At the r2SCAN meta-GGA level, LiAg₃Cl₄ (#121) shows a unit cell volume (16 atoms) of 397.8 Å³.

According to DFT (PBEsol), MnZn₁₁Ga (#8) has a unit cell volume of 387.8 Å³ and a number of formula units Z of 2.

At the PBEsol+D3 level, Si₃C₂Ge (#119) shows a unit cell volume of 157.1 Å³ and a number of formula units Z of 2.

According to DFT (PBEsol), Cs₄CuAu₂Ag (#25) has a unit cell volume (Z = 1) of 309.1 Å³.

At the r2SCAN+U level, La₂MgCoO₆ (#148) shows a unit cell volume (hexagonal axes) of 344.1 Å³ and a number of atoms in the cell of 30.

At the DFT (PBE) level, aluminium sulfide (#167) shows a unit cell volume (hexagonal axes) of 526.4 Å³ and a number of atoms in the cell of 30.

According to DFT (PBEsol), Sc₂Ga₂AlN₅ (#119) has a unit cell volume of 245.8 Å³, a number of formula units Z of 2 and a volume per atom of 12.29 Å³.

At the r2SCAN meta-GGA level, double perovskite Ba₂InSbO₆ shows a unit cell volume (40 atoms) of 570.0 Å³.

At the r2SCAN meta-GGA level, TiW2TaCo8 (P3m1) shows a unit cell volume of 149.5 Å³ and a number of atoms in the cell of 12.

According to r2SCAN meta-GGA, Sr₂ScAsO₆ (#225) has a unit cell volume of 476.4 Å³ and a number of atoms in the cell of 40.

According to PET-MAD-S 1.6 (machine-learned potential), W₂Al (#139) has a unit cell volume of 93.15 Å³ and a number of atoms in the cell of 6.

According to DFT-LDA, Si2Al3 (R-3m) has a unit cell volume (hexagonal axes) of 225.7 Å³ and a number of formula units Z of 3.

At the HSE06 hybrid DFT level, LaPdGa₂Al₄ (#123) shows a unit cell volume of 151.3 Å³ and a number of atoms in the cell of 8.

According to PBE+D3(BJ), W2SSe3 (P3m1) has a unit cell volume of 115.0 Å³, a number of formula units Z of 1 and a volume per atom of 19.16 Å³.

According to r2SCAN+SOC, TaRh₂ (#63) has a unit cell volume (12 atoms) of 180.8 Å³.

According to HSE06+D3, cesium hydrogen selenide (#160) has a unit cell volume (hexagonal axes) of 281.4 Å³ and a number of atoms in the cell of 9.

According to WC, NiAg₈ (#139) has a unit cell volume (18 atoms) of 291.2 Å³ and a volume per atom of 16.18 Å³.

According to MACE-MPA-0+D3(BJ) (machine-learned potential), GaAl2N3 (Cc) has a unit cell volume of 258.2 Å³ and a number of formula units Z of 4.

According to SCAN, TaRuC2 (P4/mmm) has a unit cell volume (4 atoms) of 42.17 Å³.

At the DFT (PBEsol) level, TaNbC2 (P3m1) shows a unit cell volume (12 atoms) of 131.6 Å³.

At the LAK level, V₃Ru (#225) shows a unit cell volume of 219.3 Å³ and a number of atoms in the cell of 16.

According to PET-OMat-S (machine-learned potential), ordered ZnS₀.₂Te₀.₈ (#160) has a unit cell volume (hexagonal axes) of 829.1 Å³ and a number of atoms in the cell of 30.

At the r2SCAN+U level, BaFe₂(PO₄)₂ (#1) shows a unit cell volume (13 atoms) of 161.6 Å³ and a volume per atom of 12.43 Å³.

According to r2SCAN meta-GGA, BaSrPb₂Cd₄O₈ (#139) has a unit cell volume (32 atoms) of 504.6 Å³.